DFT results

At the DFT-r2SCAN level, double perovskite Ca$_{2}$AlTaO$_{6}$ shows a vibrational entropy (50 K) of 7 J/(mol K), a vibrational entropy (100 K) of 36 J/(mol K), a vibrational entropy (200 K) of 110 J/(mol K), a vibrational entropy (298 K) of 178 J/(mol K), a vibrational entropy (600 K) of 326 J/(mol K) and a vibrational entropy (1000 K) of 447 J/(mol K).
According to DFT-r2SCAN, Ti$_{2}$InC MAX phase has an energy above hull of 0.0 meV/atom, a cohesive energy of 5.64 eV/atom, a states at Fermi level of 0.28 per eV per atom, an unenhanced Sommerfeld coefficient of 2.64 mJ/(mol K²) and a density of 6.16 g/cm³. In experiments on it, the density is 6.2 g/cm³ (theoretical density from lattice parameters).
At the DFT-r2SCAN level, Mg$_{2}$AgAl in Amm2, no. 38 shows an energy above hull of 43 meV/atom, a cohesive energy of 2.56 eV/atom, a states at Fermi level of 0.30 per eV per atom, an unenhanced Sommerfeld coefficient of 2.84 mJ/(mol K²) and a density of 4.02 g/cm³.
According to DFT-r2SCAN, LaPt$_{2}$Cu in R-3m, no. 166 has an energy above hull of 101 meV/atom, a cohesive energy of 5.59 eV/atom, a states at Fermi level of 0.43 per eV per atom, an unenhanced Sommerfeld coefficient of 4.04 mJ/(mol K²), a density of 12.17 g/cm³ and a formation energy with spin-orbit coupling of -0.764 eV/atom.
According to PBEsol+DMFT, Ti2CuAl3 in R-3m (+2.25% biaxial strain in the (11-20) plane, other dimensions held) has an electronic heat capacity coefficient γ of 19.248 mJ/(mol K²).
According to DFT-r2SCAN, Hf$_{2}$Ni$_{9}$Sb in P4/mmm, no. 123 has an energy above hull of 26 meV/atom, a cohesive energy of 5.11 eV/atom, a states at Fermi level of 0.33 per eV per atom, an unenhanced Sommerfeld coefficient of 9.4 mJ/(mol K²), a density of 11.07 g/cm³ and a formation energy with spin-orbit coupling of -0.354 eV/atom.
At the DFT-PBEsol level, Ca3N2 in P63/mmc shows a lowest optical phonon at the zone centre (negative if imaginary) of 83.63 cm⁻¹, a mean linear thermal expansion coefficient at 300 K of 7.969 10⁻⁶/K, a thermal expansion coefficient across the c axis at 300 K of 6.640 10⁻⁶/K, a thermal expansion coefficient along the c axis at 300 K of 10.63 10⁻⁶/K, a mean Grüneisen parameter at 300 K of 0.888 and a heat capacity at constant pressure at 300 K of 108.25 J/(mol K). Measurements on Ca3N2 (Ia-3) find a heat capacity of 114 J/(mol K) (298 K).
According to PBEsol+DMFT, T′-La$_{2}$CuO$_{4}$ in I4/mmm, no. 139 (+1.8% shear strain between [001] and [110]) has an electronic heat capacity coefficient γ of 2.702 mJ/(mol K²).